First-principles data

rhombohedral F15VZr3 (#167) was studied in r2SCAN + spin-orbit coupling, where its orbital contribution to the V magnetic moment with spins oriented along the c axis equals -0.029 Bohr magnetons and its V orbital magnetic moment (spin quantization axis along a) equals -0.041 Bohr magnetons.
Within r2SCAN, orthorhombic magnesium orthostannate (#55) is found to have an electron DOS effective mass of 0.33 m₀, an effective density of states for electrons at T = 300 K of 4.8e+18 per cm³, an energy separation to the next conduction band of 1.91 eV, an effective hole mass of 1.9 m₀, a hole DOS effective mass of 2.5 m₀ and a valence band effective density of states N_v at 300 K of 9.8e+19 per cm³.
orthorhombic barium selenite (#62) was studied in r2SCAN, where its Fröhlich α (electrons) equals 7.66, its Frohlich coupling strength for holes equals 6.80 and its averaged LO-phonon energy E_LO equals 37 meV.
Within PBE0, arsenic replacing germanium in tetragonal germania is found to have a metastable (0/-1) thermodynamic transition level above the valence band edge of 3.81 eV.